First-principles data

Crystal	Space group	Case	Functional	Remark	Result	experiment
monoclinic K₂ZrGe₂O₇	C2/c	point defect F_O, Wyck. 8f, x/a = 0.13, y/b = 0.06, z/c = 0.46	r2SCAN with HSE06 band edges	-	trap level Et − Ev (+1/−1) 4.17 eV; trap depth Ec − Et (+1/−1) 1.77 eV	-
BN	F-43m	-	r²SCAN	-	G (polycrystalline average) 403 GPa; tensile modulus (isotropic) 901 GPa; Poisson coefficient ν in the isotropic approximation 0.117; c11 824 GPa; c12 176 GPa; c13 176 GPa	shear modulus 405 GPa (cubic, polycrystal, 298 K, binderless sintered, grain size 2-12 um), Young's modulus 909 GPa (cubic, polycrystal, 298 K), Poisson's ratio 0.12 (cubic, polycrystal, 298 K), C11 820 GPa (cubic (c-BN)), C12 190 GPa (cubic (c-BN))
monoclinic BaSrGeS₄	P2₁/m	-	HSE06	-	length of lattice vector a 6.813 Å; unit cell dimension b 6.791 Å; lattice constant c 8.556 Å; theoretical density 3.759 g/cm^3; mean distance to the closest neighbouring atom 2.456 Å; cell angle beta (conventional cell) 108.1 °	-
monoclinic C₁₀H₈N₈Pt	C2/c	-	r2SCAN+rVV10	-	number of 1s electrons per hydrogen atom in filled states 0.7; DOS-weighted average of E − E_VBM over occupied H 1s states -6.41 eV	-
ZrTi6Mo2	P-3m1	-	r²SCAN	-	volume per atom 17 Å³/atom	-
monoclinic AgMnTe₂	P2₁/m	-	r2SCAN+rVV10	-	average atomic basin volume of silver from Bader analysis 21.7 Å^3; average atomic basin volume of manganese from Bader analysis 13.1 Å^3; average atomic basin volume of tellurium from Bader analysis 34.6 Å^3	-
La2NiSi	R3m	-	r²SCAN	-	optical reflectivity R at 450 nm 49 %; optical reflectivity R at 550 nm 47 %; optical reflectivity R at 633 nm 47 %; optical reflectivity R at 650 nm 47 %	-
monoclinic CaC₈O₄F₄·4H₂O	P2₁/m	-	r2SCAN+rVV10 shifted to the HSE06 gap	-	RI (long-wavelength limit) 1.68; ε∞ 2.83; index of refraction n for 589 nm light 1.72; long-wavelength birefringence 0.242; birefringence Δn at 589 nm 0.275; Abbe value 27	-
zinc-blende GaSb	F-43m	Ga on Sb's site next to a vacancy of Sb	r²SCAN	Ga_Sb–v_Sb can rearrange into a lower defect; v_Sb can rearrange into a lower defect	binding energy of the complex (Ga_Sb[−2] + V_Sb[+1] -> (Ga_Sb-V_Sb)[−1], > 0 is attractive) 0.63 eV	-
orthorhombic KAg₂Cl₃	Immm	-	r2SCAN+rVV10	-	volume per atom 24 Å³/atom	-
cubic Cs₄KHg₃F₁₂	Im3̄m	-	HSE06	-	calculated single-spin-channel band gap 4.30 eV	-
orthorhombic GaPaV₂O₈	Cmmm	-	r2SCAN shifted to the HSE06 gap	-	na(589 nm) 2.44; refractive index n along [010] at λ = 589 nm 2.24; refractive index at 589 nm for light polarized along c 2.36	-
monoclinic C₆H₁₄Cl₂CuN₆O₄	P2₁/c	-	r2SCAN+rVV10	-	average atomic basin volume of copper from Bader analysis 12.0 Å^3; average atomic basin volume of carbon from Bader analysis 5.4 Å^3; average atomic basin volume of oxygen from Bader analysis 15.7 Å^3; average atomic basin volume of nitrogen from Bader analysis 15.2 Å^3; average atomic basin volume of hydrogen from Bader analysis 3.5 Å^3; average atomic basin volume of chlorine from Bader analysis 30.8 Å^3	-
double perovskite Ca₂CoTeO₆	-	-	r2SCAN+U	-	electric field gradient Vzz at Ca -2.40 ×10²¹ V/m²; Ca-site field-gradient asymmetry parameter 0.25; absolute value of eQV_zz/h at the calcium nucleus 2.37 MHz; highest NQR transition frequency for Ca 0.504 MHz; electric field gradient Vzz at Co 9.40 ×10²¹ V/m²; Co-site field-gradient asymmetry parameter 0.15	-
NaAlSe2	R-3m	-	HSE06	-	calculated Eg 2.5 eV	-
triclinic Y₂Co(SO₄)₂(TeO₃)₂	P1̄	-	r2SCAN+U	-	electric field gradient Vzz at Te -49.1 ×10²¹ V/m²; Te-site field-gradient asymmetry parameter 0.12; electric field gradient Vzz at S 1.80 ×10²¹ V/m²; S-site field-gradient asymmetry parameter 0.66; absolute value of eQV_zz/h at the sulfur nucleus 3.02 MHz; highest NQR transition frequency for S 1.62 MHz	-
monoclinic bismuth disulfide (BiS₂)	C2/m	-	derived from AMSET without the carriers' screening of phonons (r2SCAN's bands fitted to HSE06's, with spin-orbit coupling), and from the phonons' Boltzmann equation (r2SCAN+rVV10)	-	peak p-type ZT at 600 K with the lattice thermal conductivity scaled from 300 K 0.793	-
monoclinic Ba₆AsSe₃S₂	C2/m	-	r2SCAN+rVV10	-	bulk modulus B0 41 GPa	-
trigonal Ba₂SrBi₂	P3̄m1	-	r2SCAN+rVV10	-	mean on-site interatomic force constant (IFC) for Ba 56 N/m; mean on-site interatomic force constant (IFC) for Sr 33 N/m; mean on-site interatomic force constant (IFC) for Bi 59 N/m	-
hexagonal dinickel germanide (Ni₂Ge)	P6₃/mmc	(0001) plane strained biaxially by +2%	MS-PBEl	-	density of states N(E) averaged over approximately EF ± 0.2 eV 0.605 states/eV per atom; strain energy per atom 14.14 meV per atom; ⟨σ∥⟩ (tension positive) 8.446 GPa	-
trigonal PbPaUS₆	P3̄1c	-	r2SCAN+rVV10	-	energy offset ΔE to the next same-spin valence band 0.38 eV	-
monoclinic ordered GaTe₀.₆₂₅S₀.₃₇₅	Pm	-	N12	doubtful: it includes the strain energy of another functional's geometry	E_f -0.4 eV/atom	-
monoclinic Cu₃Al	C2/m	-	r²SCAN	-	bulk modulus B0 152 GPa	-
Nb6Mn6BeGe5	P-62m	-	r2SCAN+rVV10	-	volume per atom 15 Å³/atom	-
C4H5N3O5	P-1	-3.6% biaxial strain in the (001) plane	HSE06+D3(BJ)	-	calculated minimum vertical band gap 3.886 eV	-
orthorhombic Pt₇InB₂	C222	-	r²SCAN	-	unscreened Drude plasma energy 4.07 eV; smallest principal value of unscreened ħω_p 2.90 eV; lowest-energy plasmon 21.52 eV; quasi-static Q_LSPR (−ε1/ε2) at 633 nm 0.08; solar absorptance at zero transmittance 39 %; visible transmittance T_vis at a film thickness of 10 nm 22 %	-
Ca3CuIrO6	C2/c	(010) surface, ending in Ca2O2 over Ca, from the bulk band edges	r²SCAN	-	VBM depth below vacuum 3.1 eV	-
cubic Ra₂PmRuO₆	Fm3̄m	-	r²SCAN	4f levels left out	E_above_hull 0.0 meV per atom; theoretical density 8.42 g/cm^3; net magnetic moment excluding 4f moments 0.00 μB per formula unit; energy of formation including the spin-orbit interaction -2.608 eV/atom	-
Na3LiPa2Se6	C2/m	-	r2SCAN+rVV10	-	net spin moment 0.0 Bohr magnetons per atom	-
tetragonal CaRuPF	P4/nmm	-	r²SCAN	-	optical reflectivity R at 450 nm 38 %; optical reflectivity R at 550 nm 44 %; optical reflectivity R at 633 nm 40 %; optical reflectivity R at 650 nm 40 %	-
tetragonal Ca₂TiIr₄Ge₃	P4̄m2	-	r²SCAN	metallic, and in good metals electrons carry most of the heat	Pugh's ratio B/G 2.65; longitudinal sound velocity 4.63 km s⁻¹; transverse wave speed cT 2.32 km s⁻¹; average acoustic velocity 2.60 km s⁻¹; θ_Debye 295 K; glass limit of κ_lat 0.75 W/m-K	-
CdTe(001) with a Ti₃Pt₅ overlayer	-	-	r²SCAN	-	γ_int 1.02 J/m2	-